[r2SCAN with HSE06 band edges] cubic KY3F10, F_i: unpaired electron number in the q = +1 state = 2, unpaired electron number in the q = 0 state = 1, unpaired electron number in the q = -1 state = 0.00